Computed values

## Ac3Ru2O10 (space group C2/m)
r²SCAN results
calculated energy gap: 0.00 eV

## Ba2Cu2Cd2Te5 (space group P1), at 0.5 GPa
r2SCAN+rVV10+SOC results
calculated energy gap: 0.97 eV

## perovskite holmium cobaltite
PBE0 results
remark: 4f levels left out
calculated energy gap: 3.99 eV

## defect chalcopyrite cadmium thiogallate (space group I-4)
HSE results
calculated energy gap: 3.30 eV
expt.: band gap 3.44 eV (298 K, direct; nature of gap disputed, absorption)